K₂HgO₂(001) [I4/mmm] with a La₂SiO₅(10-1) [P2₁/c] overlayer was studied in r2SCAN+rVV10, where its work of separation W_sep equals 0.386 J/m², its shortest film–substrate distance equals 2.38 Å and its potential step due to the interface dipole equals 2.03 eV.

TiN(100) [Fm-3m] with a Cr₅B₃(101) [I4/mcm] overlayer, lattice match 2 was studied in r2SCAN+rVV10, where its work of separation W_sep equals 2.61 J/m², its shortest film–substrate distance equals 1.49 Å and its ΔΦ (Cr₅B₃ relative to TiN) equals 2.08 eV.

CuAlO₂(01-12) [R-3m] with an InGaO₃(11-20) [P6₃/mmc] overlayer was studied in r2SCAN+rVV10, where its work of separation W_sep equals 1.12 J/m², its shortest film–substrate distance equals 1.93 Å and its potential step due to the interface dipole equals -0.858 eV.

Within r2SCAN+rVV10, GaN(110) [F-43m] with a SrAl₄O₇(001) [C2/c] overlayer is found to have a work of separation W_sep of 1.47 J/m², a shortest film–substrate distance of 1.90 Å and a potential step due to the interface dipole of 0.47 eV.

AlGaAs₂(100) [P-4m2] [zincblende (110)] with a Ru(0001) [P6₃/mmc] overlayer was studied in r2SCAN+rVV10 (remark: this method failed a lab check: work of separation), where its work of separation W_sep equals 2.70 J/m².

Within r2SCAN+rVV10, CaNb₂O₄(010) [Pbcm] with a Zr₂InN(0001) [P6₃/mmc] overlayer (remark: this method failed a lab check: work of separation) is found to have a work of separation W_sep of 1.10 J/m².

FeF₂(110) [P4₂/mnm] with a MgCN₂(01-12) [R-3m] overlayer was studied in r2SCAN+rVV10, where its work of separation W_sep equals 0.86 J/m², its shortest film–substrate distance equals 1.91 Å and its potential step due to the interface dipole equals -1.02 eV.

Within r2SCAN+rVV10, Pm-3m LuMg(100) on P-6m2 WC(10-11) is found to have a work of separation W_sep of 4.14 J/m², a shortest film–substrate distance of 2.37 Å and a ΔΦ (LuMg relative to WC) of -0.969 eV.

Within r2SCAN+rVV10, TiN(100) [Fm-3m] with a Mo₃Al₂C(100) [P4₁32] overlayer is found to have a work of separation W_sep of 3.11 J/m², a shortest film–substrate distance of 2.00 Å and a ΔΦ (Mo₃Al₂C relative to TiN) of 1.39 eV.

Within r2SCAN+rVV10, CaSnO₃(0001) [R-3] with a Bi₃Se₄(0001) [R-3m] overlayer (remark: this method failed a lab check: work of separation) is found to have a work of separation W_sep of 0.317 J/m².

Within r2SCAN+rVV10, Ru(0001) [P6₃/mmc] with an Ir₂P(100) [Fm-3m] overlayer, lattice match 3 is found to have a work of separation W_sep of 5.31 J/m², a shortest film–substrate distance of 2.57 Å and a ΔΦ (Ir₂P relative to Ru) of 0.163 eV.

Within r2SCAN+rVV10, LiAlSi(110) [F-43m] with a RbErO₂(10-14) [R-3m] overlayer is found to have a work of separation W_sep of 0.82 J/m², a shortest film–substrate distance of 1.79 Å and a potential step due to the interface dipole of -2.87 eV.

Within r2SCAN+rVV10, Pm-3m CuAu3(100) on Fm-3m MnSe(100) (remark: this method failed a lab check: work of separation) is found to have a work of separation W_sep of 1.33 J/m².

Within r2SCAN+rVV10, CoF₂(100) [P4₂/mnm] with a ZrO₂(100) [P4₂/nmc] overlayer is found to have a work of separation W_sep of 1.37 J/m², a shortest film–substrate distance of 1.83 Å and a potential step due to the interface dipole of -1.41 eV.

Li₂Te(111) [Fm-3m] with a Ta₂B(101) [I4/mcm] overlayer was studied in r2SCAN+rVV10 (remark: this method failed a lab check: work of separation), where its work of separation W_sep equals 1.35 J/m².

a Mo(110) coating on δ-MoN-structured MoN(0001) was studied in r2SCAN+rVV10, where its work of separation W_sep equals 4.98 J/m², its work of adhesion (capped at twice the metal surface energy) equals 4.98 J/m², its angle of contact equals 61.4 deg and its interfacial separation equals 0.983 Å.

MgAl₂C₂(0001) [P-3m1] with a Bi₂Te₃(0001) [R-3m] overlayer was studied in r2SCAN+rVV10, where its work of separation W_sep equals 0.42 J/m² and its shortest film–substrate distance equals 3.00 Å.

Within r2SCAN+rVV10, an Ir(001) coating on HfO₂(210) (polar orthorhombic hafnia type) (remark: this method failed a lab check: a work of adhesion's change between two substrates) is found to have a work of separation W_sep of 2.05 J/m², a work of adhesion (capped at twice the metal surface energy) of 2.05 J/m² and an angle of contact of 115 deg.

Pnma SrIn2O4(001) on Pm-3m SrTiO3(110) was studied in r2SCAN+rVV10, where its work of separation W_sep equals 1.55 J/m², its shortest film–substrate distance equals 1.93 Å and its potential step due to the interface dipole equals -0.182 eV.

Within r2SCAN+rVV10, ScAlN₂(010) [Pmc2₁] [wurtzite (10-10)] with a PdCoO₂(01-12) [R-3m] overlayer (remark: this method failed a lab check: work of separation) is found to have a work of separation W_sep of 1.69 J/m².

Fe₂O₃(10-11) [R-3c] with a MnF₂(100) [P4₂/mnm] overlayer was studied in r2SCAN+rVV10, where its work of separation W_sep equals 0.688 J/m², its shortest film–substrate distance equals 1.98 Å and its potential step due to the interface dipole equals 0.224 eV.

an Ag(111) coating on Si-ended 312 MAX-structured Ti₃SiC₂(0001) was studied in r2SCAN+rVV10, where its work of separation W_sep equals 2.24 J/m², its work of adhesion (capped at twice the metal surface energy) equals 2.24 J/m², its angle of contact equals 36 deg and its interfacial separation equals 2.16 Å.

Within r2SCAN+rVV10, AgCoO₂(0001) [P6₃/mmc] with an AlF₃(10-11) [R-3c] overlayer is found to have a work of separation W_sep of 0.651 J/m², a shortest film–substrate distance of 2.34 Å and a potential step due to the interface dipole of 2.91 eV.

In(110) [I4/mmm] with a Nb₂₁S₈(100) [I4/m] overlayer was studied in r2SCAN+rVV10, where its work of separation W_sep equals 2.22 J/m², its shortest film–substrate distance equals 2.96 Å and its ΔΦ (Nb₂₁S₈ relative to In) equals -0.06 eV.

YNiSb(110) [F-43m] with a RbDyS₂(10-14) [R-3m] overlayer was studied in r2SCAN+rVV10, where its work of separation W_sep equals 0.80 J/m², its shortest film–substrate distance equals 2.27 Å and its potential step due to the interface dipole equals -0.96 eV.

Within r2SCAN+rVV10, RuSb₂(010) [Pnnm] with a Pt(100) [Fm-3m] overlayer (remark: this method failed a lab check: work of separation) is found to have a work of separation W_sep of 2.98 J/m².

BaSnO₃(110) [Pm-3m] with a MgRh₂O₄(110) [Fd-3m] overlayer, lattice match 2 was studied in r2SCAN+rVV10, where its work of separation W_sep equals 2.92 J/m², its shortest film–substrate distance equals 1.92 Å and its potential step due to the interface dipole equals 0.309 eV.

Within r2SCAN+rVV10, La₂SiO₅(010) [P2₁/c] with a RhSi(110) [P2₁3] overlayer (remark: this method failed a lab check: work of separation) is found to have a work of separation W_sep of 1.09 J/m².

I4/mcm CuAl2(101) on I-42m Cu2HgGeS4(110) was studied in r2SCAN+rVV10 (remark: this method failed a lab check: work of separation), where its work of separation W_sep equals 1.50 J/m².

P-1 HfZrO4(001) [baddeleyite (001)] on Pnma SrCaGe(001) was studied in r2SCAN+rVV10, where its work of separation W_sep equals 1.43 J/m², its shortest film–substrate distance equals 2.25 Å and its potential step due to the interface dipole equals 1.43 eV.

Fm-3m ZrC(100) on P-62m CaP(10-10) was studied in r2SCAN+rVV10 (remark: this method failed a lab check: work of separation), where its work of separation W_sep equals 1.27 J/m².

Within r2SCAN+rVV10, Rh(111) [Fm-3m] with a NbSe₂(0001) [P6₃/mmc] overlayer is found to have a work of separation W_sep of 1.93 J/m², a shortest film–substrate distance of 2.39 Å and a ΔΦ (NbSe₂ relative to Rh) of 0.627 eV.